Simulation summary

AuIn3Sc6 in P21/m, No. 11 | DFT (r2SCAN) | number of 5p electrons per indium atom in filled states: 2.6 | occupied In 5p band center relative to the Fermi level: -2.28 eV
Au2O4Sr in I41/a, No. 88 | hybrid DFT (HSE06) | theoretical minimum direct band gap: 3.27 eV | theoretical E_g (with SOC): 3.14 eV | theoretical minimum direct band gap with spin-orbit coupling: 3.14 eV
HfTe in P4/nmm, No. 129 | rev-vdW-DF2 | E_form: -0.7 eV atom⁻¹
Nb5Ru6V in Immm, No. 71 | DFT (r2SCAN) | V–Ru nearest-neighbor distance: 2.57 Å | Nb–Ru nearest-neighbor distance: 2.64 Å | nearest-neighbour spacing d(Nb–Nb): 2.78 Å